Simulation summary

crystal, symmetry, method, result
LaRhGa2, Cmmm, DFT (PBEsol), unit cell volume (Z = 4) 324.0 Å³; volume per atom 20.25 Å³
AgMnF4, P-1, r2SCAN+rVV10, unit cell volume (6 atoms) 74.28 Å³; volume per atom 12.38 Å³
θ-copper dialuminide, -, r2SCAN+rVV10, unit cell volume (12 atoms) 171.8 Å³
La3Rh4Ge4, Immm, PET-OMAD-S (machine-learned potential), cell volume V (Z = 2) 436.4 Å³